Calculated properties

CrVO4-type VPO4 (Cmcm) by PBEsol+U (remark: without LO-TO splitting) => highest-frequency Γ mode without LO–TO splitting 1112 cm⁻¹